At the HSE06 with spin–orbit coupling level, Sn4RuMg (No. 140) shows an intrinsic a-axis conductivity normalised by the relaxation time τ at 300 K of 61 ×10¹⁸ per Ω m s, an intrinsic a-axis conductivity normalised by the relaxation time τ at 600 K of 62 ×10¹⁸ per Ω m s, an intrinsic a-axis conductivity normalised by the relaxation time τ at 900 K of 64 ×10¹⁸ per Ω m s, an intrinsic electrical conductivity in the c direction divided by the relaxation time at 300 K of 290 ×10¹⁸ per Ω m s, an intrinsic electrical conductivity in the c direction divided by the relaxation time at 600 K of 330 ×10¹⁸ per Ω m s and an intrinsic electrical conductivity in the c direction divided by the relaxation time at 900 K of 360 ×10¹⁸ per Ω m s.
At the strained cells' stresses (r²SCAN) level, TiBa4O6 (No. 167) shows a longitudinal elastic constant cl (input to AMSET) of 140 GPa.
According to r²SCAN, Al6TaTi (No. 123) has a mean atomic volume of 15.7 A^3/atom.
At the PET-OMAD-S (machine-learned potential) level, Zn4CuCaBaGe3 (No. 115) (2 + 2 superlattice) shows a formation energy from the elements of -0.33 eV/atom.
According to HSE06, D03 trimanganese silicide (-3.6% uniaxial strain along [001]) has a DOS within ~0.2 eV of EF of 0.312 states/eV per atom, a spin polarization near the Fermi level of -99.99 % and a largest single-site spin moment (m_max) of 1.298 μ_B. When unstrained Mn3Si (D0_3, Fm-3m) is measured, the ordered moment is 1.72 μB (for Mn, 4.2 K, C site).
According to r²SCAN+rVV10, chalcopyrite silver aluminium telluride has an elastic shear modulus of 17 GPa and an E-modulus of 46 GPa.
At the r²SCAN+rVV10 level, Sn4BiTe2Se (No. 10) shows a real part of the dielectric function at 633 nm of -24 and a dielectric loss factor ε″ at 633 nm wavelength of 38.
According to r²SCAN with HSE06 band edges, selenium incorporated on the tellurium sublattice (Se(Te)) in SnPtTe (No. 29) (in the growth that favours it most) has a defect formation energy at the valence band maximum (q = 0) of 0.17 eV.